First-principles data

r2SCAN meta-GGA run on MgZnSe2 in Pmc21 finished: average total dielectric constant (electronic + ionic) = 7.9, average polar phonon energy = 35 meV, ⟨ħω_ph⟩ = 22 meV
r2SCAN meta-GGA run on zinc-blende aluminum phosphide in F-43m, No. 216 finished: average total dielectric constant (electronic + ionic) = 9.5, average polar phonon energy = 62 meV, ⟨ħω_ph⟩ = 38 meV [experiment: static permittivity 9.8 (zincblende, 298 K)]
r2SCAN meta-GGA run on wurtzite-stannite copper cadmium germanium sulfide finished: average total dielectric constant (electronic + ionic) = 10.3, average polar phonon energy = 31 meV, ⟨ħω_ph⟩ = 25 meV